DFT results

Within HSE06, a Pb interstitial (Pb_i) in litharge (PbO) is found to have a transition level above valence band (-1/-2) of 1.94 eV and a transition level below conduction band (-1/-2) of 0.02 eV. Interstitial As in CaAl2Si2-type BaCd2As2 in P-3m1 was studied in r2SCAN+rVV10 with HSE06 band edges (remark: further charges may be stable), where its transition level above valence band (0/-1) equals 0.56 eV and its transition level below conduction band (0/-1) equals 0.42 eV. O on Te's site in CaTe2 in Pa-3 was studied in r2SCAN+rVV10 with HSE06 band edges, where its transition level above valence band (0/-1) equals 1.28 eV, its transition level below conduction band (0/-1) equals 1.31 eV, its transition level above valence band (-1/-2) equals 1.30 eV and its transition level below conduction band (-1/-2) equals 1.29 eV. Within r2SCAN+rVV10 with HSE06 band edges, Eu substituting for Ca (Eu_Ca) in orthorhombic CaSr2P2 in Ibam is found to have a transition level above valence band (+1/0) of 0.38 eV and a transition level below conduction band (+1/0) of 1.58 eV. N on O's site in gamma-BiB3O6 in P21/c (site 4e at 0.15 0.63 0.62) was studied in r2SCAN with HSE06 band edges, where its transition level above valence band (+2/+1) equals 0.49 eV, its transition level below conduction band (+2/+1) equals 4.44 eV, its transition level above valence band (+1/0) equals 1.02 eV, its transition level below conduction band (+1/0) equals 3.92 eV, its transition level above valence band (0/-1) equals 2.07 eV and its transition level below conduction band (0/-1) equals 2.86 eV. A vacant O site (Va_O) in monoclinic PdSeO4 in C2/c (8f site at (0.18, 0.08, 0.78)) was studied in DD-RSH-CAM (remark: further charges may be stable), where its transition level above valence band (0/-1) equals 3.44 eV and its transition level below conduction band (0/-1) equals 2.15 eV. Within DD-RSH-CAM, Mg substituting for Y (Mg_Y) in trigonal Sc2YN3 in P-3m1 is found to have a transition level above valence band (0/-1) of 0.00 eV and a transition level below conduction band (0/-1) of 0.92 eV. Within HSE06, a Mg antisite on the Ti site (Mg_Ti) in lithium niobate-type TiMgO3 is found to have a transition level above valence band (-1/-2) of 1.20 eV and a transition level below conduction band (-1/-2) of 3.91 eV. N substituting for O (N_O) in ilmenite-type SnZnO3 in R-3 was studied in HSE06 (remark: further charges may be stable), where its transition level above valence band (+3/+2) equals 0.93 eV, its transition level below conduction band (+3/+2) equals 2.42 eV, its transition level above valence band (+2/0) equals 0.98 eV, its transition level below conduction band (+2/0) equals 2.37 eV, its transition level above valence band (0/-1) equals 2.18 eV and its transition level below conduction band (0/-1) equals 1.18 eV. N substituting for Te (N_Te) in orthorhombic AgYBaTe3 in Cmcm (direct coordinates 0 0.08 0.25, Wyckoff symbol 4c) was studied in r2SCAN+rVV10 with HSE06 band edges, where its transition level above valence band (0/-1) equals 0.02 eV and its transition level below conduction band (0/-1) equals 1.34 eV. A Sb interstitial (Sb_i) in monoclinic Ca2Sb2S5 in P21/c was studied in HSE06 (remark: further charges may be stable), where its transition level above valence band (0/-1) equals 1.81 eV and its transition level below conduction band (0/-1) equals 0.34 eV. Within HSE06, a vacant S site (Va_S) in monoclinic Al2Cu2SeS3 in C2 (direct coordinates 0.25 0.27 0.74, Wyckoff symbol 4c) (remark: further charges may be stable) is found to have a transition level above valence band (+2/0) of 0.50 eV, a transition level below conduction band (+2/0) of 2.35 eV, a transition level above valence band (0/-1) of 2.01 eV and a transition level below conduction band (0/-1) of 0.84 eV. Al substituting for Sn (Al_Sn) in monoclinic Sn2Mg2As3P in C2 was studied in HSE06, where its transition level above valence band (0/-1) equals 0.04 eV and its transition level below conduction band (0/-1) equals 1.44 eV. Within r2SCAN with HSE06 band edges, Se substituting for P (Se_P) in trigonal Ir2CaP2 in P3221 (remark: further charges may be stable) is found to have a transition level above valence band (+1/-1) of 0.56 eV and a transition level below conduction band (+1/-1) of 0.16 eV. Within r2SCAN with HSE06 band edges, Ta vacancy in M-YTaO4 in C2/c (remark: further charges may be stable) is found to have a transition level above valence band (-1/-5) of 2.58 eV and a transition level below conduction band (-1/-5) of 3.14 eV. Within r2SCAN with HSE06 band edges, F substituting for S (F_S) in 10H-ZnS (Wyck. 2b, frac. coords. 1/3 2/3 0.18) (remark: further charges may be stable) is found to have a transition level above valence band (+1/-1) of 2.59 eV and a transition level below conduction band (+1/-1) of 0.79 eV. Within DD-RSH-CAM, a H interstitial (H_i) in trigonal InSiSe3 in P-31m is found to have a transition level above valence band (+1/-1) of 1.64 eV and a transition level below conduction band (+1/-1) of 0.27 eV. Within HSE06, F on Se's site in Rb2AgAs3Se6 in P21/c (site 4e at 0.09 0.24 0.05) is found to have a transition level above valence band (+1/-1) of 1.37 eV and a transition level below conduction band (+1/-1) of 0.77 eV. Within HSE06, N on O's site in inverse spinel MgGa2O4 in Imma (site 8i at 0.24 0.25 0.0) is found to have a transition level above valence band (+1/0) of 1.19 eV, a transition level below conduction band (+1/0) of 3.36 eV, a transition level above valence band (0/-1) of 2.41 eV and a transition level below conduction band (0/-1) of 2.14 eV. A H interstitial (H_i) in tetragonal ordered Cd0.5Zn0.5Te in I-42d was studied in r2SCAN+rVV10 with HSE06 band edges, where its transition level above valence band (+1/-1) equals 1.00 eV and its transition level below conduction band (+1/-1) equals 0.88 eV. C substituting for As (C_As) in hexagonal SrAs in P-62m (atomic position 2e: 0, 0, 0.3) was studied in r2SCAN+rVV10 with HSE06 band edges, where its transition level above valence band (+1/0) equals 0.49 eV and its transition level below conduction band (+1/0) equals 0.16 eV. Within HSE06, a S antisite on the Zn site (S_Zn) in tetragonal ordered ZnSe0.2S0.8 in I-4m2 (atomic position 4e: 0, 0, 0.2) is found to have a transition level above valence band (+2/+1) of 0.03 eV, a transition level below conduction band (+2/+1) of 3.02 eV, a transition level above valence band (+1/0) of 0.54 eV, a transition level below conduction band (+1/0) of 2.50 eV, a transition level above valence band (0/-1) of 1.99 eV and a transition level below conduction band (0/-1) of 1.06 eV. Co substituting for Nb (Co_Nb) in cubic NbAu3Te4 in P-43m was studied in DD-RSH-CAM (remark: further charges may be stable), where its transition level above valence band (-1/-3) equals 0.45 eV and its transition level below conduction band (-1/-3) equals 1.21 eV. Within DD-RSH-CAM, a Cl antisite on the O site (Cl_O) in orthorhombic VCa2O4Cl in Pbcm (atomic position 8e: 0.46, 0.23, 0.62) is found to have a transition level above valence band (+1/0) of 3.07 eV, a transition level below conduction band (+1/0) of 3.73 eV, a transition level above valence band (0/-1) of 6.01 eV and a transition level below conduction band (0/-1) of 0.79 eV.